When bismuth magnesium hafnium oxide (BiMg2HfO6) [R3] is calculated with r²SCAN, the formation energy is -2.58 eV/atom.

We ran r²SCAN on Sr2TiO3F2 [P4/nmm] and found that its hole mass (in the ab plane) is 1.0 m_e.

When potassium zinc bromide (K2ZnBr4) [P2_1] is calculated with r²SCAN+rVV10, the mean Bader basin volume (K) is 21.9 Å³, the mean Bader basin volume (Zn) is 13.4 Å³ and the mean Bader basin volume (Br) is 41.6 Å³.

When a pair made of fluorine on the carbon site and vanadium on the silicon site in 4H-SiC is calculated with HSE06 (remark: F_C–V_Si(+4) may not be converged), the binding energy (positive if they attract) (F_C(+3) + V_Si(+1) → F_C–V_Si(+4)) is -0.20 eV.

We ran r²SCAN+rVV10 on thallium iodide (Tl5I6) [C2/m] and found that its electrons per atom (filled shells, Tl 6s) is 1.9, its band centre from the Fermi level (filled shells, Tl 6s) is -4.20 eV, its electrons per atom (filled shells, Tl 6p) is 1.0, its electrons per atom (filled shells, I 5p) is 5.2 and its band centre from the Fermi level (filled shells, I 5p) is -1.67 eV.

We ran r²SCAN+rVV10 on CsRbGeOSeS [C2/m] and found that its quadrupole coupling size (Rb) is 11.6 MHz, its highest NQR line (Rb) is 5.81 MHz, its field gradient Vzz (Ge) is 9.35 ×10²¹ V/m², its field gradient's asymmetry (Ge) is 0.35, its quadrupole coupling size (Ge) is 44.3 MHz and its highest NQR line (Ge) is 7.31 MHz.

When Co3(C2O4)(SeO3)2 [C2/m] is calculated with r²SCAN+U, the highest phonon frequency is 1683 cm-1, the highest longitudinal phonon frequency at gamma is 1683 cm-1, the mean phonon frequency is 457 cm-1, the Debye temperature of the mean phonon frequency is 876 K, the widest phonon gap is 430 cm-1 and the zero point energy is 85.0 meV/atom.

When YScCF2 [P3m1] is calculated with r²SCAN (remark: signs depend on the cell's orientation), the piezoelectric stress coefficient (e15) is -0.09 C/m², the piezoelectric stress coefficient (e22) is -0.92 C/m², the piezoelectric stress coefficient (e31) is -0.28 C/m² and the piezoelectric stress coefficient (e33) is -0.38 C/m².